Computed values

| Crystal | Symmetry | Theory | Result |
|---|---|---|---|
| Sc3Li5 | Cmmm, no. 65 | PET-OMAD-S (machine-learned potential) | unit cell volume 328.4 Å³; number of atoms in the cell 16; volume per atom 20.53 Å³ |
| Sr5S4Se | C2/m, no. 12 | r2SCAN meta-GGA | unit cell volume 564.5 Å³; number of formula units Z 2; volume per atom 28.23 Å³ |
| LiMg7 | P-6m2, no. 187 | DFT-LDA | unit cell volume (Z = 1) 169.1 Å³ |
| CuLaBaO4 | Fmm2, no. 42 | r2SCAN meta-GGA | unit cell volume 393.2 Å³; number of atoms in the cell 28; volume per atom 14.04 Å³ |
| TiW2N3 | P63mc | PET-OMAD-S (machine-learned potential) | unit cell volume (12 atoms) 140.0 Å³ |
| Pd2Nb | Immm, no. 71 | PET-MAD-S 1.6 (machine-learned potential) | unit cell volume 93.83 Å³; number of formula units Z 2; volume per atom 15.64 Å³ |
| Pt2Mo-type Ni2V | Immm, no. 71 | PET-OMat-S (machine-learned potential) | unit cell volume (Z = 2) 68.49 Å³ |
| YBaSe2F | P4/mmm, no. 123 | PET-MAD-S 1.6 (machine-learned potential) | unit cell volume (5 atoms) 136.8 Å³ |
| Cd3Se2Te | P-3m1 | GGA-PBEsol | unit cell volume 143.4 Å³; number of atoms in the cell 6 |
| Ti5Hf2ScN8 | I4/mmm, no. 139 | GGA-PBEsol | unit cell volume (32 atoms) 323.2 Å³ |
| Pd3ZnSb8 | R-3 | r2SCAN meta-GGA | unit cell volume (hexagonal axes) 850.0 Å³; number of formula units Z 3 |
| ScBeSi | P63/mmc | r2SCAN meta-GGA | unit cell volume 90.42 Å³; number of formula units Z 2 |